Simulation summary

r²SCAN+rVV10 gives Nb(110)/ZrGeO<sub>4</sub>(001) a smallest cross-interface atomic separation of 2.06 Å and a potential step due to the interface dipole of 0.387 eV.

r2SCAN meta-GGA gives Zr<sub>4</sub>Ru<sub>7</sub>Si<sub>6</sub> (Im-3m, No. 229) a V<sub>zz</sub>(Zr) of 14.9 ×10²¹ V/m², an EFG asymmetry parameter η at the Zr site of 0.00, a magnitude of the Zr quadrupole coupling constant of 63.6 MHz, a Zr NQR frequency ν<sub>NQR</sub> (highest line) of 19.1 MHz, a V<sub>zz</sub>(Si) of 0.16 ×10²¹ V/m² and an EFG asymmetry parameter η at the Si site of 0.00.